Simulation summary

crystal, symmetry, functional, remark, result
Hf5Os6Ga2, "I4/mmm, no. 139", PBEsol, -, unit cell volume (Z = 2) 419.1 Å³
La6CoBi2, "P21/c, no. 14", r2SCAN, -, unit cell volume 615.1 Å³; number of atoms in the cell 18
Ta3HfO8, "Cmmm, no. 65", r2SCAN, -, unit cell volume 248.7 Å³; number of formula units Z 2
BiAs, R3m, rVV10, -, "unit cell volume (hexagonal axes, Z = 3) 179.9 Å³"
SrH2, "Fm-3m, no. 225", r2SCAN+D4, -, unit cell volume 198.4 Å³; number of atoms in the cell 12
CoMnO2(BO3), P-1, r2SCAN+U, -, unit cell volume (Z = 2) 135.0 Å³; volume per atom 8.440 Å³
InAlZnO4, "R3m, no. 160", PBE, -, unit cell volume (hexagonal axes) 243.3 Å³; number of formula units Z 3
CaMgZn, "Amm2, no. 38", r2SCAN, -, unit cell volume 569.0 Å³; number of atoms in the cell 24
Li2AuAlP2, Ibam, r2SCAN+rVV10, -, unit cell volume (Z = 4) 398.9 Å³
NiRh2, "Pmmm, no. 47", r2SCAN, -, unit cell volume (6 atoms) 77.28 Å³
SbNbC2, "R3m, no. 160", LDA, -, unit cell volume (hexagonal axes) 217.0 Å³; number of formula units Z 3; volume per atom 18.08 Å³
CaMgP2Te3Se3, "P1, no. 1", LDA, -, unit cell volume 264.2 Å³; number of atoms in the cell 10
NiAs-type PtSn, -, MS2, -, unit cell volume 81.12 Å³; number of atoms in the cell 4
ScHfNi2Pb2, "P-4m2, no. 115", r2SCAN, -, unit cell volume 118.7 Å³; number of atoms in the cell 6
CaPd3P2, "C2/m, no. 12", r2SCAN, -, unit cell volume 596.5 Å³; number of atoms in the cell 36
1T-PtSe2, "P-3m1, no. 164", optB88-vdW, doubtful: it relaxed to a cell whose proportions differ from the given one's by over 8%, unit cell volume 66.48 Å³; number of formula units Z 1
Li2SbNbS6, "R3, no. 146", PBE, -, unit cell volume (hexagonal axes) 604.5 Å³; number of atoms in the cell 30
cubic SrF2, "Fm-3m, no. 225", PET-OMat-S (machine-learned potential), -, unit cell volume (Z = 4) 201.8 Å³
AsF5, "I4/m, no. 87", LDA, -, unit cell volume (Z = 2) 138.3 Å³; volume per atom 11.53 Å³
Rh3AgCu2Al2, "Pmmm, no. 47", HSE06, -, unit cell volume (Z = 1) 107.3 Å³
YNi8BeSi4, "I4/mcm, no. 140", r2SCAN, -, unit cell volume 657.4 Å³; number of atoms in the cell 56
Mg2PbSe2S, "C2/m, no. 12", r2SCAN, -, unit cell volume (Z = 2) 268.6 Å³
TaNb3As2P2, "Cm, no. 8", N12, -, unit cell volume (16 atoms) 254.2 Å³
CuAlSbI, "R3m, no. 160", HSE06, -, unit cell volume (hexagonal axes) 349.1 Å³; number of atoms in the cell 12; volume per atom 29.09 Å³
half-Heusler TbPtSb, -, PBE, -, unit cell volume 292.0 Å³; number of formula units Z 4
413 MAX phase AlTi4N3, -, revPBE, -, unit cell volume (16 atoms) 184.6 Å³
MgGaNO, "Pca21, no. 29", r2SCAN, -, unit cell volume (16 atoms) 187.6 Å³
NaTlI, "Cmcm, no. 63", r2SCAN+rVV10, -, unit cell volume (24 atoms) 783.4 Å³; volume per atom 32.64 Å³
Ba4SnF10, "I4/m, no. 87", r2SCAN, -, unit cell volume 570.7 Å³; number of formula units Z 2
beta-MgPd3, -, r2SCAN, -, unit cell volume 60.80 Å³; number of atoms in the cell 4
SnSi3CGe3, Pmm2, PET-MAD-S 1.6 (machine-learned potential), -, unit cell volume 157.3 Å³; number of formula units Z 1
Hf2ZrSnS8, "P2, no. 3", SevenNet-l3i5+D3(BJ) (machine-learned potential), -, unit cell volume 264.2 Å³; number of atoms in the cell 12